First-principles data

trigonal nickel gallium germanide (Ni3Ga2Ge) in P-3m1, #164 / LDA / cell volume V (Z = 1): 70.09 Å³